1. V2O2BrCl (space group Pmm2): r2SCAN+U+rVV10 shifted to the HSE06 gap RI (long-wavelength limit) 2.03, ε_inf 4.11, n(589 nm) 2.09, long-wavelength Δn 0.105, 589 nm birefringence 0.110, Vd 20
2. C6H9NO5S (space group P21, no. 4): r2SCAN+rVV10 shifted to the HSE06 gap RI (long-wavelength limit) 1.69, ε_inf 2.86, n(589 nm) 1.72, long-wavelength Δn 0.214, 589 nm birefringence 0.238, Vd 32
3. NaMnO4 (space group P21/c, no. 14): r2SCAN shifted to the HSE06 gap RI (long-wavelength limit) 2.13, ε_inf 4.54, n(589 nm) 2.31, long-wavelength Δn 0.029, 589 nm birefringence 0.043, Vd 7.4
4. Na5MoO5 (space group C2/m): r2SCAN+U shifted to the HSE06 gap RI (long-wavelength limit) 1.94, ε_inf 3.75, n(589 nm) 2.06, long-wavelength Δn 0.092, 589 nm birefringence 0.175, direct-transition absorption onset at α = 1 × 10⁴ cm⁻¹ 2.10 eV
5. KLi2PaBr8 (space group C2/m, no. 12): r2SCAN+rVV10 shifted to the HSE06 gap RI (long-wavelength limit) 1.82, ε_inf 3.30, n(589 nm) 1.89, long-wavelength Δn 0.023, 589 nm birefringence 0.022, direct-transition absorption onset at α = 1 × 10⁴ cm⁻¹ 2.93 eV
6. BiMnO2Cl (space group P21/m, no. 11): r2SCAN+U+rVV10 shifted to the HSE06 gap RI (long-wavelength limit) 2.09, ε_inf 4.36, n(589 nm) 2.15, long-wavelength Δn 0.081, 589 nm birefringence 0.093, Vd 24
7. Ba2Sr2BiSbO (space group I4mm): r2SCAN shifted to the HSE06 gap+SOC RI (long-wavelength limit) 2.91, ε_inf 8.47, n(589 nm) 3.40, long-wavelength Δn 0.243, 589 nm birefringence 0.163, direct-transition absorption onset at α = 1 × 10⁴ cm⁻¹ 0.68 eV
8. Cs3Na3MnCl8 (space group R-3m, no. 166): r2SCAN+U+rVV10 shifted to the HSE06 gap RI (long-wavelength limit) 1.61, ε_inf 2.60, n(589 nm) 1.63, long-wavelength Δn 0.017, 589 nm birefringence 0.019, Vd 46
9. Mg(HSO4)2 (space group P21/c): r2SCAN shifted to the HSE06 gap RI (long-wavelength limit) 1.54, ε_inf 2.38, n(589 nm) 1.55, long-wavelength Δn 0.029, 589 nm birefringence 0.030, Vd 91
10. Si2H6S (space group Pbcn, no. 60): r2SCAN+rVV10 shifted to the HSE06 gap RI (long-wavelength limit) 1.77, ε_inf 3.12, n(589 nm) 1.80, long-wavelength Δn 0.050, 589 nm birefringence 0.055, Vd 32
11. Ca5Al2As6 (space group Pbam, no. 55): r2SCAN shifted to the HSE06 gap RI (long-wavelength limit) 3.04, ε_inf 9.24, n(589 nm) 3.43, long-wavelength Δn 0.250, 589 nm birefringence 0.366, direct-transition absorption onset at α = 1 × 10⁴ cm⁻¹ 1.51 eV
12. CsLiZnS2 (space group I-4m2): r2SCAN shifted to the HSE06 gap RI (long-wavelength limit) 2.07, ε_inf 4.29, n(589 nm) 2.14, long-wavelength Δn 0.050, 589 nm birefringence 0.060, Vd 20
13. layered perovskite NaYTiO4 (space group Pbcm, no. 57): r2SCAN shifted to the HSE06 gap RI (long-wavelength limit) 1.97, ε_inf 3.86, n(589 nm) 2.01, long-wavelength Δn 0.078, 589 nm birefringence 0.076, Vd 32
14. CsCr3Se3 (space group P63/m, no. 176): r2SCAN shifted to the HSE06 gap RI (long-wavelength limit) 2.63, ε_inf 6.94, n(589 nm) 2.41, long-wavelength Δn 0.395, 589 nm birefringence 0.500, direct-transition absorption onset at α = 1 × 10⁴ cm⁻¹ 1.69 eV
15. Ba3SrCl4F4 (space group P4mm, no. 99): r2SCAN shifted to the HSE06 gap RI (long-wavelength limit) 1.68, ε_inf 2.83, n(589 nm) 1.70, long-wavelength Δn 0.011, 589 nm birefringence 0.012, Vd 57
16. Er(BH4)3 (space group Fm-3c, no. 226): r2SCAN shifted to the HSE06 gap (remark: 4f levels left out) RI (long-wavelength limit) 1.64, ε_inf 2.68, n(589 nm) 1.66, Vd 35, direct-transition absorption onset at α = 1 × 10⁴ cm⁻¹ 5.97 eV, calculated offset of the absorption onset above the band gap 0.00 eV
17. SrTaO2N (space group Ama2, no. 40): r2SCAN shifted to the HSE06 gap RI (long-wavelength limit) 2.44, ε_inf 5.95, n(589 nm) 2.66, long-wavelength Δn 0.327, 589 nm birefringence 0.568, direct-transition absorption onset at α = 1 × 10⁴ cm⁻¹ 2.31 eV
18. C14H15BrN2O (space group P-1, no. 2): r2SCAN+rVV10 shifted to the HSE06 gap RI (long-wavelength limit) 1.79, ε_inf 3.21, n(589 nm) 1.84, long-wavelength Δn 0.345, 589 nm birefringence 0.403, Vd 20
19. Pu(SeO3)2 (space group P21/c): r2SCAN shifted to the HSE06 gap RI (long-wavelength limit) 2.03, ε_inf 4.13, n(589 nm) 2.12, long-wavelength Δn 0.086, 589 nm birefringence 0.101, Vd 12
20. KGeBrF2 (space group P21/m): r2SCAN+rVV10 shifted to the HSE06 gap RI (long-wavelength limit) 1.75, ε_inf 3.06, n(589 nm) 1.80, long-wavelength Δn 0.345, 589 nm birefringence 0.417, Vd 19
21. Rb2Mo2O7 (space group Ama2, no. 40): r2SCAN shifted to the HSE06 gap RI (long-wavelength limit) 1.87, ε_inf 3.48, n(589 nm) 1.91, long-wavelength Δn 0.050, 589 nm birefringence 0.055, Vd 28
22. K3Ag(SO4)2 (space group P-3m1, no. 164): r2SCAN shifted to the HSE06 gap RI (long-wavelength limit) 1.59, ε_inf 2.54, n(589 nm) 1.61, long-wavelength Δn 0.018, 589 nm birefringence 0.020, Vd 74
23. Cs2TaI2Cl4 (space group I4/mmm, no. 139): r2SCAN+rVV10 shifted to the HSE06 gap RI (long-wavelength limit) 1.99, ε_inf 3.95, n(589 nm) 1.84, long-wavelength Δn 0.137, 589 nm birefringence 0.067, direct-transition absorption onset at α = 1 × 10⁴ cm⁻¹ 1.51 eV
24. KAgReCl6 (space group P-31c): r2SCAN+rVV10 shifted to the HSE06 gap RI (long-wavelength limit) 1.86, ε_inf 3.46, n(589 nm) 1.93, long-wavelength Δn 0.066, 589 nm birefringence 0.101, Vd 13
25. NaZn3F7 (space group C2/c, no. 15): r2SCAN shifted to the HSE06 gap RI (long-wavelength limit) 1.47, ε_inf 2.16, n(589 nm) 1.48, long-wavelength Δn 0.015, 589 nm birefringence 0.016, Vd 80
26. Si2HI (space group P21, no. 4): r2SCAN+rVV10 shifted to the HSE06 gap RI (long-wavelength limit) 2.37, ε_inf 5.63, n(589 nm) 2.57, long-wavelength Δn 0.051, 589 nm birefringence 0.171, direct-transition absorption onset at α = 1 × 10⁴ cm⁻¹ 2.32 eV
27. Cs3Ca2PbF9 (space group P-3m1, no. 164): r2SCAN shifted to the HSE06 gap RI (long-wavelength limit) 1.57, ε_inf 2.46, n(589 nm) 1.58, long-wavelength Δn 0.000, 589 nm birefringence 0.000, Vd 57
28. Cd4ZnTe5 (space group R3m): r2SCAN+rVV10 shifted to the HSE06 gap RI (long-wavelength limit) 2.69, ε_inf 7.25, n(589 nm) 3.00, long-wavelength Δn 0.013, 589 nm birefringence 0.041, direct-transition absorption onset at α = 1 × 10⁴ cm⁻¹ 1.65 eV
29. KSr2AcTe4 (space group P2/m): r2SCAN+rVV10 shifted to the HSE06 gap RI (long-wavelength limit) 2.38, ε_inf 5.66, n(589 nm) 2.60, long-wavelength Δn 0.068, 589 nm birefringence 0.101, direct-transition absorption onset at α = 1 × 10⁴ cm⁻¹ 2.79 eV
30. Cu2C5NH4SCl (space group Pc, no. 7): r2SCAN shifted to the HSE06 gap RI (long-wavelength limit) 2.04, ε_inf 4.16, n(589 nm) 2.16, long-wavelength Δn 0.360, 589 nm birefringence 0.468, Vd 8.9
31. Cs2CrCl5·4H2O (space group C2/c): r2SCAN+U shifted to the HSE06 gap RI (long-wavelength limit) 1.59, ε_inf 2.54, n(589 nm) 1.61, long-wavelength Δn 0.096, 589 nm birefringence 0.107, Vd 43
32. ordered Cs0.75K0.25F (space group Cmmm, no. 65): r2SCAN shifted to the HSE06 gap RI (long-wavelength limit) 1.50, ε_inf 2.25, n(589 nm) 1.51, long-wavelength Δn 0.001, 589 nm birefringence 0.001, Vd 78